First-principles data

Task: estimate the DFT (PBE) result for triclinic HfO6Ta2Ti [P-1, No. 2].
Answer: atomic volume 13.8 A^3/atom

Experiment gives B2CaH8 (phase not stated) a density of 1.069 g/cm³.
Q: What does DFT (r2SCAN) give for alpha′-B2CaH8?
A: The volumetric mass density is 1.05 g/cm³, the energy above the lowest-energy combination of other phases is 27 meV/atom and the E_coh is 3.39 eV/atom.